First-principles data

Q: What does DFT-r2SCAN give for La5RhAu2 (space group Pbam)?
A: The ε2^inter(3 eV) is 8.2 and the ε2^inter(5 eV) is 7.0.

Task: estimate the DFT-r2SCAN result for Ca₂LaSc (space group P4mm, #99).
Answer: ε2^inter(0.5 eV) 87, ε2^inter(0.75 eV) 52, ε2^inter(1 eV) 43, ε2^inter(1.25 eV) 35, ε2^inter(1.5 eV) 20 and ε2^inter(2 eV) 12

Q: What does DFT-r2SCAN give for MnNi3Al4 (space group P4/mmm)?
A: The ε2^inter(3 eV) is 13 and the ε2^inter(5 eV) is 8.7.

Task: estimate the DFT-r2SCAN result for Nb₄SnGeC₂ (space group P-6m2, #187).
Answer: ε2^inter(0.5 eV) 49, ε2^inter(0.75 eV) 52, ε2^inter(1 eV) 45, ε2^inter(1.25 eV) 36, ε2^inter(1.5 eV) 22 and ε2^inter(2 eV) 18